Calculated properties

With r²SCAN+U, we obtain for Au5VO4 in P-1 a unit cell volume of 1273 Å³, a number of atoms in the cell of 80 and a volume per atom of 15.91 Å³.
With PBEsol, we obtain for AuCuAl2Te4 in C2 a conventional cell volume (16 atoms) of 450.4 Å³ and a volume per atom of 28.15 Å³.
With r²SCAN, we obtain for Zr5In4Ga in P4/mmm a conventional cell volume of 213.1 Å³ and a number of formula units Z of 1.
Calculations on TlBiF6 in R-3 with PBEsol yield a cell volume V (hexagonal axes) of 398.2 Å³ and a number of atoms in the cell of 24.
Calculations on Hf3TiCN3 in Pm-3m with SOGGA yield a conventional cell volume of 88.69 Å³ and a number of formula units Z of 1.
With r²SCAN+D3(BJ), we obtain for NbAu in Cmme a conventional cell volume of 138.8 Å³, a number of formula units Z of 4 and a volume per atom of 17.34 Å³.
With CHGNet 0.3.0 (machine-learned potential), we obtain for UGe3 in Pm-3m a unit cell volume (Z = 1) of 75.05 Å³.
Calculations on CdSc2CSn in P4/mmm with BLYP yield a unit-cell volume of 99.21 Å³ and a number of atoms in the cell of 5.
Calculations on C7H7IN2O in P-1 with vdW-DF3-opt2 yield a volume of the conventional unit cell (Z = 2) of 403.6 Å³.
With PBE, we obtain for PbSi4C5 in P3m1 a unit cell volume of 119.8 Å³, a number of formula units Z of 1 and a volume per atom of 11.98 Å³.
With r²SCAN, we obtain for Zn2ScAs2 in P-3m1 a cell volume V of 94.60 Å³, a number of formula units Z of 1 and a volume per atom of 18.92 Å³.
With r²SCAN+SOC, we obtain for ordered Ta4Al0.5Ga0.5Ge in P422 a volume of the conventional unit cell (12 atoms) of 201.3 Å³ and a volume per atom of 16.78 Å³.
Calculations on DyRuAsO in P4/nmm with r²SCAN yield a cell volume V of 132.4 Å³ and a number of formula units Z of 2.
With PBEsol, we obtain for IrGe in Pnma a unit cell volume (Z = 4) of 123.4 Å³.
Calculations on ideal β-cristobalite GeO2 with PBE yield a unit cell volume (Z = 8) of 509.3 Å³ and a volume per atom of 21.22 Å³.
With PBEsol, we obtain for Fe6C3N2 in R-3m a cell volume (hexagonal axes, Z = 3) of 293.5 Å³.